Simulation summary

Crystal & Symmetry & Method & Result \\
\hline
O'3-sodium nickel oxide & - & r2SCAN & cell volume 78.16 Å³; number of atoms in the cell 8 \\
Zr2ReRh & P4/mmm, #123 & MACE-MPA-0 (machine-learned potential) & cell volume V 71.38 Å³; number of formula units Z 1 \\
CuFeRu2O6 & Ibca, #73 & r2SCAN+U & cell volume V (80 atoms) 850.4 Å³ \\
BaRu4B4 & P42/n & PBE & cell volume 237.6 Å³; number of formula units Z 2 \\
K3GaTe3 & P2_1/c, #14 & PBE & unit cell volume (Z = 4) 1124 Å³ \\
PbSiGe2 & P-4m2 & MACE-MPA-0 (machine-learned potential) & conventional cell volume 420.2 Å³; number of formula units Z 4 \\
HfZrN2 & P-6m2 & PBEsol & volume of the conventional unit cell 46.35 Å³; number of formula units Z 1 \\
TiAu4 & I4/m, #87 & PET-OMat-S (machine-learned potential) & unit cell volume 172.7 Å³; number of formula units Z 2 \\